Calculated properties

- Ca4P8Sr (C2/m, #12): DFT (r2SCAN) effective LO phonon energy ħω_LO 34 meV
- AuInTi (F-43m, #216), +2% biaxial strain in the (001) plane: WC volume 20.9 Å³/atom
- Au3La3Si2 (Cmcm, #63): DFT (r2SCAN) mean net atomic charge of La from Bader analysis 1.60 e, mean net atomic charge of Au from Bader analysis -1.27 e, mean net atomic charge of Si from Bader analysis -0.50 e
- BeCd4SeTe4 (Imm2, #44): DFT (r2SCAN) min. optical phonon freq. at Γ (imag. as negative) 25.52 1/cm
- CrCuRhSe4 (Imma, #74): r²SCAN + SOC spin magnetisation 0.21 T; vs experimental value: CrCuRhSe4 (spinel, Fd-3m): saturation moment per atom = 0.3 μB
- MnO6SnTi (P4_2nm, #102): r²SCAN+U largest sphere-integrated spin magnetic moment 2.62 μ_B, energy of the most stable non-altermagnetic spin configuration with respect to the most stable altermagnetic one -7.0 meV per magnetic atom
- CuPaS5Sn2 (Cmc2_1, #36): hybrid DFT (HSE06) calculated Eg 1.19 eV
- AsGa2O8Ta (Cmmm, #65), -3.6% biaxial strain in the (010) plane: DFT (r2SCAN) volume 9.7 Å³/atom